Simulation summary

| formula | space group | method | remark | result |
|---|---|---|---|---|
| orthorhombic Al5Cu3 | No. 25 | PET-OMat-S (machine-learned potential) | - | unit cell volume 114.4 Å³; number of formula units Z 1 |
| Mg4Hg2STe5 | P3m1 | TM | - | unit cell volume 301.4 Å³; number of formula units Z 1 |
| triclinic ordered In0.5Ga0.25Al0.25Sb0.5P0.5 | No. 1 | DFT-PBEsol | - | unit cell volume (8 atoms) 213.4 Å³ |
| trigonal B3GaN4 | No. 156 | DFT (LDA) | - | unit cell volume (Z = 1) 56.25 Å³; volume per atom 7.031 Å³ |
| orthorhombic CoIr2W | No. 40 | SevenNet-0 (machine-learned potential) | - | unit cell volume (16 atoms) 222.5 Å³ |
| Ca2PtRhO6 | P21/c | DFT-r2SCAN | - | unit cell volume (Z = 2) 228.4 Å³; volume per atom 11.42 Å³ |
| CsYSe2 | R-3m | r²SCAN-L | - | unit cell volume (hexagonal axes) 387.7 Å³; number of formula units Z 3; volume per atom 32.30 Å³ |
| tetragonal Au4PdCs6H18 | No. 139 | r²SCAN+rVV10 | - | unit cell volume 1061 Å³; number of atoms in the cell 58 |
| trigonal In2Cu3Ni | No. 164 | BLYP | - | unit cell volume 96.09 Å³; number of atoms in the cell 6 |
| tetragonal SnMgO2 | No. 99 | PBE+D3(BJ) | doubtful | unit cell volume 68.37 Å³; number of formula units Z 1 |
| rhombohedral LuTlS2 | No. 166 | DFT-PBE | - | unit cell volume (hexagonal axes) 306.6 Å³; number of atoms in the cell 12 |
| monoclinic H4CoO2BrCl | No. 8 | DFT-PBE | - | unit cell volume (18 atoms) 258.2 Å³ |
| La4PdO7 | C2/m | DFT-PBEsol | - | unit cell volume 360.6 Å³; number of atoms in the cell 24 |
| tetragonal TlRbS2 | No. 140 | r²SCAN+rVV10 | - | unit cell volume (16 atoms) 440.2 Å³ |
| PbCN2 | R-3m | DFT-PBEsol | - | unit cell volume (hexagonal axes, 12 atoms) 203.8 Å³; volume per atom 16.98 Å³ |
| tetragonal SrClI | No. 129 | DFT (LDA) | - | unit cell volume 174.9 Å³; number of atoms in the cell 6 |